Task: estimate the r2SCAN result for Ta4Mn3Fe (Pmmm).
Answer: DOS(E_F) 0.48 per eV per atom

Task: estimate the r2SCAN result for Ge3Te4S2 (Fdd2).
Answer: volumetric mass density 3.80 g/cm3, ΔE vs. competing phases 30 meV per atom and cohesive energy per atom 3.08 eV per atom